A two-dimensional crystal of TiSn₂TaS₈ (P2/m) (1-layer-thick film) was studied in rVV10, where its cleavage energy Ecl equals 0.37 J m⁻². Au₃Te₆BrCl₂ (P1) was studied in r2SCAN meta-GGA (remark: doubtful: it includes the strain energy of another functional's geometry), where its E_form equals -0.30 eV atom⁻¹.